Simulation summary

Pa5Sc3 (space group P4/mmm, No. 123) by DFT (r2SCAN) → unit cell volume (8 atoms) 198.1 Å³
lyonsite-type Li2Ni2Mo3O12 by r2SCAN+U → unit cell volume (Z = 4) 918.8 Å³
K2BaTa2O7 (space group I4/mmm, No. 139) by DFT (PBEsol) → unit cell volume 349.7 Å³, number of formula units Z 2
AlBiO3 (space group C2/m, No. 12) by MS1 → unit cell volume (20 atoms) 245.7 Å³, volume per atom 12.28 Å³
CsHfF5 (space group Amm2, No. 38) by PBE0 → unit cell volume (14 atoms) 345.4 Å³
rhombohedral S (space group R-3, No. 148) by rVV10 → unit cell volume (hexagonal axes) 415.9 Å³, number of atoms in the cell 18
Ca2MnRh4Ge3 (space group P-4m2, No. 115) by DFT (r2SCAN) → unit cell volume (Z = 1) 177.8 Å³
hexagonal close-packed Pb by PET-MAD-S 1.6 (machine-learned potential) → unit cell volume (2 atoms) 62.61 Å³
Ti5Ru4Cu (space group P4/m, No. 83) by DFT (r2SCAN) → unit cell volume (10 atoms) 143.9 Å³, volume per atom 14.39 Å³
NbZr2Ru4Ge2Si2 (space group Immm, No. 71) by hybrid DFT (HSE06) → unit cell volume (22 atoms) 341.4 Å³
Cu2ZrTe3 (space group Imm2, No. 44) by hybrid DFT (HSE06) → unit cell volume (Z = 2) 351.6 Å³
Ni3Sn (space group Pmmn, No. 59) by DFT (PBE) → unit cell volume (Z = 2) 104.0 Å³, volume per atom 13.00 Å³
KZnBi (space group P4/nmm) by optB88-vdW → unit cell volume (6 atoms) 190.6 Å³, volume per atom 31.76 Å³
Al6AsP5 (space group R3, No. 146) by PET-MAD-S 1.6+D3(BJ) (machine-learned potential) → unit cell volume (hexagonal axes) 743.7 Å³, number of atoms in the cell 36
W (space group Im-3m) by DFT (r2SCAN) → unit cell volume 31.94 Å³, number of atoms in the cell 2
HgGa2S4 (space group Aem2, No. 39) by DFT (PBEsol) → unit cell volume 619.6 Å³, number of atoms in the cell 28